PBE predicts that TlSe (P63/mmc) has a unit-cell volume (Z = 2) of 136.6 Å³.
LDA gives C3Si5 (I-42m) a cell volume V of 195.2 Å³, a number of atoms in the cell of 16 and a volume per atom of 12.20 Å³.
r²SCAN+D4 predicts that CuTlSSe (I2_12_12_1) has a unit cell volume (16 atoms) of 378.2 Å³ and a volume per atom of 23.64 Å³.
LDA predicts that FePdS2 (P-6m2) (remark: doubtful) has a unit cell volume of 56.75 Å³ and a number of atoms in the cell of 4.
r²SCAN+rVV10 predicts that Ca4As2S (Fd-3m) has a unit cell volume of 1743 Å³ and a number of formula units Z of 8.
MS-B86bl predicts that BaSr2Al2SnO9 (P-3m1) has a volume of the conventional unit cell of 186.2 Å³ and a number of formula units Z of 1.
r²SCAN predicts that TaVO5 (P21/m) has a volume of the unit cell of 180.7 Å³ and a number of atoms in the cell of 14.
HSE06 gives NbMo5 (C2/m) a cell volume (12 atoms) of 189.1 Å³.